HSE06 gives ordered MgBe2S1.5Se1.5 (P3m1, No. 156) a lowest optical phonon at the zone centre (negative if imaginary) of 37.85 cm⁻¹.
HSE06 predicts that C2GeSi9 (P3m1) has a lowest optical phonon at the zone centre (negative if imaginary) of 70.56 cm⁻¹.
LDA predicts that Sr2RuN2 (I4/mmm) has a lowest optical phonon at the zone centre (negative if imaginary) of 113.4 cm⁻¹.
PBEsol gives Na2CuSnCl6 (R3) a lowest optical phonon at the zone centre (negative if imaginary) of 72.86 cm⁻¹.